Computed values

| Compound | Space group | Case | Method | Valence-band deformation potential [eV] |
|---|---|---|---|---|
| Cu2BeSiTe4 | I-4 | temperature: 300, bands: hse06, carriers: holes, doping: 19 | strained cells' levels (r2SCAN, without spin-orbit coupling) | 1.8 |